Formula; Space group; System; Method; Remark; Result
Al₄Pa; I4/mmm; -; BEEF-vdW; -; E_f -0.2 eV atom⁻¹
B19 MoPt; -; -; DFT-PBE; -; E_f -0.3 eV atom⁻¹
Ru3Cu; P-6m2; -; DFT-r2SCAN; -; E_f 0.1 eV atom⁻¹
AlGaN₃Sc (010) surface; Imm2; 8.7 Å film; DFT-r2SCAN; doubtful: it includes the strain energy of another functional's geometry; surface energy σ 1.1 J/m2